BaLa₂TiO₆ (C2/m, #12) by HSE06 → mean distance d_avg of the 6 nearest atoms from the Ba site 2.644 angstrom